Simulation summary

trigonal MnCoSeTe [P3m1, #156] by LDA (remark: another spin order may be lower) → total spin moment 4.03 μB per formula unit
trigonal MnSF [P3m1, #156] by LDA (remark: not the ground state) → total spin moment 3.99 μB per formula unit
tetragonal Mn5Co3PtNi [P4mm, #99] by LDA (VWN) (remark: another spin order may be lower) → total spin moment 21.07 μB per formula unit
Na4TiVF10 [C2/m] by PBEsol (remark: another spin order may be lower) → total spin moment 3.00 μB per formula unit